| Formula | Space group | Method | Result |
|---|---|---|---|
| BeLa2Sb2Te | P-6m2 | r2SCAN+rVV10 | cell volume V (6 atoms) 230.1 Å³ |
| TlInS2-III | P63/mmc | DFT (r2SCAN) | cell volume V 193.3 Å³; number of atoms in the cell 8 |
| Sr2AgAl | P2_1/m | BEEF-vdW | cell volume V (8 atoms) 269.2 Å³ |
| HfTaNb3 | Cmcm | DFT (r2SCAN) | cell volume V (Z = 4) 375.8 Å³; volume per atom 18.79 Å³ |